DFT results

Crystal & Space group & System & Functional & Remark & Result \\
\hline
(111)-oriented BaSeF surface & C2/m, #12 & terminated by Se over F, from the bulk band edges & r2SCAN+rVV10 & - & E$_{vac}$ − E$_{CBM}$ 2.45 eV \\
potassium disilicate (K$_2$Si$_2$O$_5$) & Cc, #9 & vacant O site, Wyckoff position 4a (0.4, 0.08, 0.22) & HSE06 & further charges may be stable & trap level E$_t$ − E$_v$ (2+/0) 3.07 eV; trap depth E$_c$ − E$_t$ (2+/0) 3.10 eV \\
Pm-3m TiIr3(100) on Pm-3m TaIr3(100), fit 2 & - & - & r2SCAN+rVV10 & - & ideal work of separation (W$_{sep}$) 8.03 J/m²; closest atomic contact across the interface 2.72 Å; contact potential difference Φ(TiIr$_3$) − Φ(TaIr$_3$) 0.0640 eV \\
magnesium orthosilicate (Mg$_2$SiO$_4$) & Cmc2$_1$, #36 & Mg-on-Si antisite defect & r2SCAN with HSE06 band edges & further charges may be stable & luminescence band width at 300 K for capture of an electron by the defect with charge -1 0.78 eV \\
zinc-blende ZnTe & - & +2.25% (111) biaxial strain, out-of-plane dimension fixed & MS2 & - & strain energy 9.865 meV/atom; mean biaxial stress (tension positive) 2.496 GPa \\
NaMn(AsO$_4$)(CO$_3$) & P2$_1$, #4 & - & r2SCAN+U & - & electron effective mass m* 2.00 m_e \\
NaNO2 & Imm2 & - & r2SCANh & - & elastic constant C$_{33}$ 72.1 GPa; elastic constant C$_{44}$ 15.4 GPa; elastic constant C$_{66}$ 10.4 GPa \\
LaSc2S3 & P-3m1 & - & r2SCAN & - & K$_0$ 96 GPa \\